## BaV3O8 [P2_1/m, no. 11]
HSE06 hybrid DFT results
bulk modulus K at the HSE06 level: 66 GPa
elastic shear modulus μ at the HSE06 level: 31 GPa
HSE06 Young's modulus: 81 GPa

## NaRa4B3N6 [Im-3m, no. 229]
HSE06 hybrid DFT results
bulk modulus K at the HSE06 level: 62 GPa
elastic shear modulus μ at the HSE06 level: 28 GPa
HSE06 Young's modulus: 74 GPa